First-principles data

SrMgOTe [P6₃mc] / SevenNet-l3i5 (machine-learned potential) / conventional cell volume (Z = 2): 203.1 Å³
Cu₃In [Pmmn] / DFT-r2SCAN / conventional cell volume (Z = 2): 110.6 Å³
AlW3 [R-3m] / PET-OMAD-S (machine-learned potential) / conventional cell volume (hexagonal axes): 557.0 Å³ / number of formula units Z: 9
NiCoSi [Pnma] / PET-OMat-S (machine-learned potential) / conventional cell volume: 129.2 Å³ / number of formula units Z: 4 / volume per atom: 10.76 Å³
NaAgS [P4/nmm] / DFT-r2SCAN / conventional cell volume (Z = 2): 125.5 Å³
trizinc divanadate [P1̄] / DFT (LDA) / conventional cell volume (13 atoms): 153.7 Å³
GeSi₂ [Imma] / PET-OMat-S (machine-learned potential) / conventional cell volume (Z = 4): 256.7 Å³
B2 HfRu [Pm3̄m] / MS2 / conventional cell volume: 33.19 Å³ / number of atoms in the cell: 2
BaZnIn3 [I-4m2] / DFT-HSE06 / conventional cell volume (Z = 2): 282.0 Å³
Ho₃SnTe₂ [C2/m] / optB86b-vdW / conventional cell volume: 688.6 Å³ / number of formula units Z: 4
In₆PSb₅ [C222] / DFT-r2SCAN / conventional cell volume: 802.8 Å³ / number of atoms in the cell: 24
WTiSi₂ [Imm2] / DFT-HSE06 / conventional cell volume (8 atoms): 116.0 Å³